DFT results

formula & space group & case & method & remark & result \\
\hline
Cs2Rb2OIBr & I4mm, #107 & - & DFT-HSE06 & doubtful: it includes the strain energy of another functional's geometry & energy of mixing from Cs2Rb2OBr2 and Cs2Rb2OI2 in the I4/mmm structure 2.606 meV/atom \\
CaF2 (110)/IrO2 (100) junction & - & - & r²SCAN+rVV10 & this method missed its lab check & static permittivity of the film's bulk crystal along the normal 7.05; electronic permittivity of the film's bulk crystal along the normal 2.20 \\
C5H11GdO8 & P2_1/m, #11 & - & r²SCAN+rVV10 & - & hole mass (along b) 4.0 m_e; hole mass (at 6° from the normal to the bc plane) 32 m_e \\
MgCdZnSe3 & P6_3mc, #186 & at 3 GPa & PBEsol+U & - & electron effective mass 0.12 electron masses \\
Mg2Pt9Ga & P4/mmm & - & DFT-r2SCAN & - & interband ε2 (0.5 eV) 59; interband ε2 (0.75 eV) 52; interband ε2 (1 eV) 35; interband ε2 (1.25 eV) 31; interband ε2 (1.5 eV) 30; interband ε2 (2 eV) 27 \\
Li4AlNbO6 & C2, #5 & - & DFT-r2SCAN & - & volume 8.8 Å³ per atom \\
BaLiAgGa & P2_1/m, #11 & (2,2) superlattice & SevenNet-l3i5 (machine-learned potential) & - & bulk modulus 35 GPa \\
Pb2Sn2SSe3 & Pmm2, #25 & -1.5% [010] uniaxial strain & DFT-r2SCAN & - & volume 27.6 Å³ per atom \\
V0.476Ti0.524Te2 & P-3m1 & random alloy & r²SCAN+rVV10 & - & mixing energy -4.2 meV/atom; interaction parameter -0.051 eV per shared site; net spin moment 0.25 μB/atom; density 6.33 g/cm³; volume above Vegard's law 0.0 % \\
PtZn4Ag4 & Cm & - & HISS & doubtful: the cell and its end members may not have kept one structure & energy of mixing from PtZn8 and PtAg8 in the I4/mmm structure -50.53 meV/atom \\
YSc3O6(111) surface & Ia-3, #206 & 3 O termination above 6 O, from the bulk band edges & DFT-HSE06 & - & surface electron affinity 1.73 eV \\
SrHgO2 & R-3m, #166 & - & HSE06 with spin-orbit coupling where it matters, at 300 K & - & density-of-states mass of the electrons in HSE06 2.51 mₑ \\
Ti2Se3S & R-3m, #166 & - & DFT-r2SCAN & - & formation energy -1.33 eV per atom \\
AuRh2Te4 & C2/m, #12 & - & DFT-r2SCAN & - & electrons per atom (filled shells, Te 5p) 4.1; band centre from the Fermi level (filled shells, Te 5p) -3.61 eV \\
Na3Sr2NpS6 & C2/m, #12 & - & r²SCAN+rVV10 & - & largest spin moment within a sphere 2.37 μB \\
In7AlP8 & F-43m & electrons & HSE06 + spin-orbit coupling & - & Seebeck coefficient at 900 K (doping 1e+18 per cm³) -372 μV/K; Seebeck coefficient at 900 K (doping 1e+19 per cm³) -190 μV/K; Seebeck coefficient at 900 K (doping 1e+20 per cm³) -105 μV/K \\